Computed values

DFT (r2SCAN) run on Y2RhZn3 (Cm) finished: minimum Zn–Zn interatomic distance = 2.51 Å, Rh–Zn nearest-neighbor distance = 2.58 Å, Y–Rh nearest-neighbor distance = 2.88 Å, Y–Zn nearest-neighbor distance = 2.96 Å
DFT (r2SCAN) run on MgTiAg2 (Fm-3m) finished: Mg–Ag nearest-neighbor distance = 2.83 Å, Ti–Ag nearest-neighbor distance = 2.83 Å